Crystal & Space group & Case & Functional & Remark & Result \\
\hline
LaIrPdSb$_2$ & P4/nmm & - & LDA (VWN) & - & DOS within ~0.4 eV of E$_F$ 0.452 states/eV per atom \\
Sn$_5$GeSi$_2$C$_2$ & Cm & - & TASK & - & DOS within ~0.4 eV of E$_F$ 0.056 states/eV per atom \\
RhPt3Cu12 & P4/mmm & Ni substituting for Cu (site 3 of 5), 8.33% Ni & HSE & - & DOS within ~0.4 eV of E$_F$ 0.385 states/eV per atom \\
Hf4Zr3C7 & R3m & - & r2SCAN+SOC & - & DOS within ~0.4 eV of E$_F$ 0.130 states/eV per atom \\
Pt$_2$Co$_3$Cu$_3$ & R$\bar{3}$m & 1 + 1 superlattice & r2SCAN-L & - & DOS within ~0.4 eV of E$_F$ 0.846 states/eV per atom; spin polarization P close to the Fermi level -59.76 %; largest single-site spin moment (m$_{max}$) 1.846 Bohr magnetons \\
MoNi$_9$Al$_2$ & P4/mmm & - & MVS & - & DOS within ~0.4 eV of E$_F$ 0.630 states/eV per atom \\
Ti15Al6Bi2As & Fmmm & on the lattice of Ti15In6Bi2As & GGA-PBEsol & - & DOS within ~0.4 eV of E$_F$ 0.982 states/eV per atom \\
Chevrel-phase YMo6S8 & R-3 & - & HSE & - & DOS within ~0.4 eV of E$_F$ 0.304 states/eV per atom \\
Ni$_5$Sb & Cmmm & - & HSE & - & DOS within ~0.4 eV of E$_F$ 0.671 states/eV per atom \\
Hf$_3$Zr$_2$MnGaSb$_2$ & Amm2 & no spin & vdW-DF & - & DOS within ~0.4 eV of E$_F$ 0.948 states/eV per atom \\
NaBa$_3$Ta$_2$O$_9$ & P$\bar{3}$m1 & - & GGA-PBEsol & - & DOS within ~0.4 eV of E$_F$ 0.651 states/eV per atom \\
Ti$_{12}$NiAl$_3$ & P4/mmm & - & optB88-vdW & - & DOS within ~0.4 eV of E$_F$ 1.265 states/eV per atom \\
Ga$_4$N$_3$As & Cm & Pb$_{Ga}$ (next to 3 N), 1 in 16 & r²SCAN & - & DOS within ~0.4 eV of E$_F$ 0.085 states/eV per atom \\
fluorite-type PtAl2 & Fm-3m & Ir substituting for Pt, 1 in 8 & HSE12s & - & DOS within ~0.4 eV of E$_F$ 0.347 states/eV per atom \\
Ag$_3$Sn & I4/mmm & - & HSE & - & DOS within ~0.4 eV of E$_F$ 0.240 states/eV per atom \\
Sc$_2$VPt$_9$ & P4/mmm & neutral C$_{i}$, 24-atom cell & GGA-PBEsol & - & DOS within ~0.4 eV of E$_F$ 0.616 states/eV per atom; spin polarization P close to the Fermi level 16.71 %; largest single-site spin moment (m$_{max}$) 0.470 Bohr magnetons \\
C12H16Cl2AuN4O2 & P-1 & at 8 GPa & BEEF-vdW & doubtful: the average over energy may be far from the value at the Fermi level itself, and can even change the other way & DOS within ~0.4 eV of E$_F$ 0.072 states/eV per atom \\
B2 Mo$_{0.5}$W$_{0.5}$ & Pm$\bar{3}$m & 1 + 1 superlattice & GGA-PBEsol & - & DOS within ~0.4 eV of E$_F$ 0.538 states/eV per atom; shear modulus (VRH average) 144.0 GPa; VRH-averaged elastic modulus E 373.0 GPa; isotropic Poisson ratio (VRH) 0.295; longitudinal sound speed in the polycrystalline material 5.749 km/s; polycrystalline transverse sound velocity 3.099 km/s \\
YNb$_2$Al$_4$ & I4/mmm & neutral Y$_{Al}$, 28-atom cell & r²SCAN & doubtful: the average over energy may be far from the value at the Fermi level itself, and can even change the other way & DOS within ~0.4 eV of E$_F$ 0.547 states/eV per atom \\
Hf$_2$NbAl & P4/mmm & neutral V$_{Al}$, 32-atom cell & GGA-PBEsol & - & DOS within ~0.4 eV of E$_F$ 0.982 states/eV per atom \\
Fe$_3$Co$_3$Ni$_2$ & P2/c & 2 + 2 superlattice & GGA-PBEsol & - & DOS within ~0.4 eV of E$_F$ 1.091 states/eV per atom; spin polarization P close to the Fermi level -42.53 %; largest single-site spin moment (m$_{max}$) 2.495 Bohr magnetons \\
kotulskite (PdTe) & P6$_3$/mmc & P$_{Pd}$, 1 in 16 & r²SCAN & - & DOS within ~0.4 eV of E$_F$ 0.520 states/eV per atom \\
delta-AuSn & P63/mmc & - & r2SCAN+D3(BJ)-ATM & - & DOS within ~0.4 eV of E$_F$ 0.322 states/eV per atom \\
Ti$_3$Mn$_8$Ga & P3m1 & Zr$_{Ti}$ (next to 12 Mn and 4 Ti), 1 in 9 & GGA-PBEsol & - & DOS within ~0.4 eV of E$_F$ 1.131 states/eV per atom \\